At the r2SCAN shifted to the HSE06 gap level, Na3B7O12 in P-1 shows a refractive index at 589 nm (at 34° from c) of 1.51, a refractive index at 589 nm (at 43° from a) of 1.53 and a refractive index at 589 nm (at 43° from b) of 1.55.
At the r2SCAN shifted to the HSE06 gap level, PdCuLi₂O₄ in No. 10 shows a refractive index at 589 nm (at 30° from a) of 2.45, a refractive index at 589 nm (along b) of 2.70 and a refractive index at 589 nm (at 59° from c) of 2.76.